DFT (r2SCAN) gives ScTiPt6 in P4/mmm, #123 an elastic constant (C11) of 346 GPa, an elastic constant (C12) of 186 GPa, an elastic constant (C13) of 184 GPa, an elastic constant (C33) of 347 GPa, an elastic constant (C44) of 132 GPa and an elastic constant (C66) of 134 GPa.
DFT (r2SCAN) gives VPd11 in Cmmm, #65 an elastic constant (C44) of 85.9 GPa, an elastic constant (C55) of 91.2 GPa and an elastic constant (C66) of 95.4 GPa.
DFT (r2SCAN) predicts that Ba2(O2)F6 in P-1, #2 has an elastic constant (C45) of 1.1 GPa, an elastic constant (C46) of -1.1 GPa and an elastic constant (C56) of -2.5 GPa.
DFT (r2SCAN) gives AuInSnS3 in Cmcm, #63 an elastic constant (C44) of 15.0 GPa, an elastic constant (C55) of 25.8 GPa and an elastic constant (C66) of 24.9 GPa.
r2SCAN+rVV10 predicts that Bi3SbSe3 in P2_1/m, #11 has an elastic constant (C11) of 37.6 GPa, an elastic constant (C12) of 26.9 GPa, an elastic constant (C13) of 1.6 GPa, an elastic constant (C22) of 82.5 GPa, an elastic constant (C23) of 6.2 GPa and an elastic constant (C33) of 88.9 GPa.
r2SCAN+U gives chiolite-type Na5Cr3F14 an elastic constant (C11) of 94.4 GPa, an elastic constant (C12) of 11.9 GPa, an elastic constant (C13) of 32.5 GPa, an elastic constant (C22) of 102 GPa, an elastic constant (C23) of 34.5 GPa and an elastic constant (C33) of 74.4 GPa.
DFT (r2SCAN) gives NiIrPt2 in R3m an elastic constant (C11) of 468 GPa, an elastic constant (C12) of 196 GPa, an elastic constant (C13) of 172 GPa, an elastic constant (C33) of 388 GPa, an elastic constant (C44) of 81.0 GPa and an elastic constant (C14) of 19.9 GPa.
DFT (r2SCAN) predicts that Sr2Al2Ge3 in C2/m, #12 has an elastic constant (C46) of -4.0 GPa.
DFT (r2SCAN) gives YBiO4 in C2/c an elastic constant (C46) of 0.0 GPa.
DFT (r2SCAN) gives Ta4AlC2P in P-6m2, #187 an elastic constant (C11) of 364 GPa, an elastic constant (C12) of 97.5 GPa, an elastic constant (C13) of 171 GPa, an elastic constant (C33) of 347 GPa and an elastic constant (C44) of 182 GPa.
r2SCAN+U gives CaCr2O6 in C2/m, #12 an elastic constant (C11) of 42.8 GPa, an elastic constant (C12) of 8.0 GPa, an elastic constant (C13) of 27.1 GPa, an elastic constant (C22) of 175 GPa, an elastic constant (C23) of 40.5 GPa and an elastic constant (C33) of 60.0 GPa.
DFT (r2SCAN) gives CuRhS2 in P2_1/m, #11 an elastic constant (C46) of -1.5 GPa.